First-principles data

At the HSE06 level, half-Heusler ZrPtPb shows a theoretical E_g (direct) of 2.04 eV, a theoretical band gap in the presence of spin-orbit coupling of 0.97 eV and a theoretical smallest direct gap including spin–orbit coupling (SOC) of 1.97 eV. According to HSE06, KTcBr5 (P-1, No. 2) has a theoretical E_g (direct) of 1.83 eV. According to HSE06, NdNiB5O10 (P21/c, No. 14) (remark: 4f levels left out) has a theoretical E_g (direct) of 5.33 eV. According to r2SCAN, ScTaIr2BiSb (I-4, No. 82) has a theoretical E_g (direct) of 1.23 eV. At the HSE06 level, CsRbEu2Bi2 (P4mm, No. 99) shows a theoretical E_g (direct) of 1.33 eV. At the HSE06 level, MgCr3O9 (Cc, No. 9) shows a theoretical E_g (direct) of 2.26 eV. At the vdW-DF2 level, α-cuprous azide shows a theoretical E_g (direct) of 1.79 eV. In experiments on it, the band gap is 4.17 eV. According to HSE06, BiCuS (P1, No. 1) has a theoretical E_g (direct) of 0.20 eV and a theoretical band gap in the presence of spin-orbit coupling of 0.00 eV. At the HSE06 level, LaAuO3 (Pbcm, No. 57) shows a theoretical E_g (direct) of 3.51 eV, a theoretical band gap in the presence of spin-orbit coupling of 3.45 eV and a theoretical smallest direct gap including spin–orbit coupling (SOC) of 3.45 eV. At the HSE06 level, Ca5Ge2N6 (C2/c) shows a theoretical E_g (direct) of 3.36 eV, a theoretical band gap in the presence of spin-orbit coupling of 3.19 eV, a calculated density of 3.64 g cm⁻³ and a decomposition energy (negative if stable) of 14 meV per atom. According to HSE06, C6H4Cl2N2NiO (P2/c, No. 13) has a theoretical E_g (direct) of 2.83 eV. According to HSE06, lithium indium ditelluride (P-4m2, No. 115) has a theoretical E_g (direct) of 1.69 eV. Measurements on LiInTe2 (tetragonal, I-42d) find a band gap of 1.5 eV (direct). At the r²SCAN+U level, Tl2CdUBr8 (P2/m, No. 10) shows a theoretical E_g (direct) of 1.62 eV and a theoretical band gap in the presence of spin-orbit coupling of 1.54 eV. According to HSE06+D3, Ho2PoS2 (Immm, No. 71) (remark: 4f levels left out) has a theoretical E_g (direct) of 2.41 eV and a theoretical band gap in the presence of spin-orbit coupling of 1.69 eV. According to HSE06, Tl2HgSiS4 (I-42m, No. 121) has a theoretical E_g (direct) of 1.72 eV, a theoretical band gap in the presence of spin-orbit coupling of 1.48 eV and a theoretical smallest direct gap including spin–orbit coupling (SOC) of 1.49 eV. At the r²SCAN+rVV10 level, Mg5O4(OH)2 (P-3m1, No. 164) shows a theoretical E_g (direct) of 4.94 eV. According to HSE06, Ga2SiTe (I-42d, No. 122) has a theoretical E_g (direct) of 1.55 eV and a theoretical band gap in the presence of spin-orbit coupling of 1.26 eV. At the HSE06 level, AgMg2InS4 (Cm, No. 8) shows a theoretical E_g (direct) of 1.74 eV and a theoretical band gap in the presence of spin-orbit coupling of 1.71 eV. According to HSE06, Ba3Sn4P6 (P21/m) has a theoretical E_g (direct) of 1.27 eV, a theoretical band gap in the presence of spin-orbit coupling of 1.27 eV and a theoretical smallest direct gap including spin–orbit coupling (SOC) of 1.27 eV. At the HSE06 level, Tl2ReBr4Cl2 (C2/m) shows a theoretical E_g (direct) of 2.72 eV. According to HSE06, SrFeSbO5 (C2/c, No. 15) has a theoretical E_g (direct) of 3.98 eV and a theoretical band gap in the presence of spin-orbit coupling of 3.98 eV. At the HSEsol level, Li2CdGe (F-43m, No. 216) shows a theoretical E_g (direct) of 0.32 eV, a calculated density of 5.09 g cm⁻³ and a decomposition energy (negative if stable) of -26 meV per atom. At the HSE06 level, LaCeAsO2 (I4mm, No. 107) shows a theoretical E_g (direct) of 0.54 eV, a theoretical band gap in the presence of spin-orbit coupling of 0.32 eV and a theoretical smallest direct gap including spin–orbit coupling (SOC) of 0.34 eV. At the HSE06 level, SnNb(PO4)3 (R3c) shows a theoretical E_g (direct) of 4.75 eV, a theoretical band gap in the presence of spin-orbit coupling of 4.70 eV and a theoretical smallest direct gap including spin–orbit coupling (SOC) of 4.72 eV.